SrRhF6 in R-3; DFT-HSE06 (remark: doubtful: it relaxed to a cell whose proportions differ from the given one's by over 8%); lowest optical phonon at the zone centre (negative if imaginary) 61.94 cm⁻¹
Ga7P6Sb in R3m, on the lattice of In7P6Sb; DFT-r2SCAN; lowest optical phonon at the zone centre (negative if imaginary) 36.50 cm⁻¹
CaZrHf2O7 in C2; DFT-r2SCAN; lowest optical phonon at the zone centre (negative if imaginary) 47.75 cm⁻¹; mean electronic relative permittivity 3.563; long-wavelength refractive index (mean over directions) 1.888
TaCuGaAl in Pmmm; DFT-HSE06; lowest optical phonon at the zone centre (negative if imaginary) 125.6 cm⁻¹
Rb4AlGa3Si2Ge2 in Imm2; PET-MAD-S 1.6+D3(BJ) (machine-learned potential); lowest optical phonon at the zone centre (negative if imaginary) 49.06 cm⁻¹
GeBi2Se4 in R-3m, at 1 GPa; DFT (LDA); lowest optical phonon at the zone centre (negative if imaginary) 38.34 cm⁻¹
TaVPd2Al2 in P-4m2; DFT-PBEsol; lowest optical phonon at the zone centre (negative if imaginary) 132.9 cm⁻¹
Ti5In in P4/mmm; PET-MAD-S 1.6 (machine-learned potential); lowest optical phonon at the zone centre (negative if imaginary) 103.1 cm⁻¹